First-principles data

compound, symmetry, system, functional, result
CuAu2In, P4/mmm, -, r²SCAN, average DOS within approximately ±0.2 eV of the Fermi level 0.270 states/eV per atom; mean Fermi speed 12.11 10⁵ m/s; G_VRH 23.77 GPa; polycrystalline Young's modulus (Hill) 67.14 GPa; elastic modulus C11 160.4 GPa; elastic modulus C12 93.09 GPa
Sc2Ni3Pt, R-3m, -, GGA-PBEsol, average DOS within approximately ±0.2 eV of the Fermi level 0.753 states/eV per atom; G_VRH 77.60 GPa; polycrystalline Young's modulus (Hill) 202.3 GPa; elastic modulus C11 277.4 GPa; elastic modulus C12 118.6 GPa; elastic modulus C13 114.5 GPa
Ba2IrO4(001) surface, I4/mmm, 19.8 Å thick film, DFT-LDA, average DOS within approximately ±0.2 eV of the Fermi level 0.548 states/eV per atom
Hf5WZn2, I4/mmm, -, HISS, average DOS within approximately ±0.2 eV of the Fermi level 0.533 states/eV per atom